Simulation summary

At the SCAN level, LaRu4P12 [Im-3] shows a magnetic moment of 0.00 μB/formula unit.

According to r2SCAN, Rb4OBr2 [I4/mmm] has a net moment per formula unit of 0.00 μB.